First-principles data

| crystal | symmetry | case | method | remark | result |
|---|---|---|---|---|---|
| Fe2CuNaSe3S | P1 | - | r²SCAN | - | volume 24.0 Å³ per atom |
| Ni20Si3B6 | Fm-3m | - | r²SCAN | - | calculated band gap 0.00 eV |
| MnCuP | Pnma | - | r²SCAN | - | density 6.15 g/cm³; cohesive energy 3.88 eV/atom; states at Fermi level 0.02 per eV per atom |
| MoWSeTe3 | P3m1 | substitutional phosphorus on the selenium site (P(Se)), 1 in 4 | GGA-PBEsol | doubtful: the moment doesn't fit the electron count, so bands are partly filled on this k-mesh | calculated gap between filled and empty levels 0.000 eV |
| Sb2O3 | Pnma | - | DD-r2SCANH with spin-orbit coupling | - | excess of the least direct gap over the band gap by DD-r2SCANH 0.08 eV |
| KHSe | P4mm | - | r2SCAN+rVV10 | - | magnetic moment 0.00 μB per atom |
| PtY2Se2 | P-3m1 | - | r²SCAN | - | electronic permittivity 8.96; lowest optical vibration 58 cm⁻¹; highest vibration at Γ, with the longitudinal shift 234 cm⁻¹; largest principal refractive index 3.20; mean Born charge of Pt -1.91 e |
| Ga3CuLu | I4mm | - | r²SCAN | - | formation energy -0.46 eV per atom |
| Li2BeCl4 | I-42m | - | r²SCAN | - | static dielectric constant 4.4 |
| SnInCuTe4 | I-4 | - | HSE06 | - | calculated band gap 0.91 eV |
| Ni2Pd2GeSi3 | Pm | - | SevenNet-l3i5 (machine-learned potential) | without LO-TO splitting | highest zone-center phonon 366 cm⁻¹ |
| KCd2 | P6/mmm | - | r²SCAN | - | formation energy -0.04 eV per atom |
| TiZrGe2 | Pmma | - | GGA-PBEsol | - | lattice constant a 7.602 Å; lattice constant b 3.812 Å; lattice constant c 4.728 Å |
| IrNiBa2I | P-6m2 | - | phonons alone in PBEsol, at 300 K | - | mean free path of electrons at 300 K 11.2 nm |
| Li2MnBr4 | I-4 | - | r2SCAN+U | - | holes' least distance to the next band, among the states near their edge 0.00 eV; hole mass in the lightest direction 2.25 mₑ; hole mass in the heaviest direction 2.37 mₑ; holes' distance to the next band at their edge 0.00 eV |
| Be-doped GaP (10^18.8 cm⁻³) grown at 1000 °C with an anion share of 0.5 | - | - | HSE (33% exact exchange) defect energies in mass action | - | log10 of the holes per cm³ 18.80; supersaturation -0.292 eV |
| MgTa2O3N2 | C2/m | - | r²SCAN | - | density 8.03 g/cm³ |
| defect chalcopyrite Al2HgSe4 | - | - | GGA-PBEsol | without LO-TO splitting | highest zone-center phonon 372 cm⁻¹ |
| RbBeB3O6 | P1 | - | r2SCAN+rVV10 | - | density 2.84 g/cm³; cohesive energy 6.34 eV/atom |
| Li3RbI4 | Pm-3m | - | LDA | - | hole mass (harmonic mean over directions) 0.706 m_e |
| Sn2Cs2S5 | P-43m | - | HSE06 | - | calculated band gap 3.14 eV |
| WPtSi | Pnma | - | MACE-MPA-0 (machine-learned potential) | doubtful: it relaxed to a cell whose proportions differ from the given one's by over 8% | lowest optical phonon at the zone centre (negative if imaginary) 53.00 cm⁻¹ |
| PbB2O2F4 | P1 | - | r²SCAN | - | volume 12.2 Å³ per atom |
| SnGaKO4 | Pmmn | - | r²SCAN | - | density 4.68 g/cm³; energy above competing phases 22 meV/atom; cohesive energy 4.56 eV/atom |